DFT results

With DFT-r2SCAN, we obtain for Au5CuSn6 (R-3) a unit cell volume (hexagonal axes, Z = 3) of 802.6 Å³.
With DFT-r2SCAN, we obtain for LuZrNi2P2 (P63/mmc) a unit cell volume (12 atoms) of 183.4 Å³.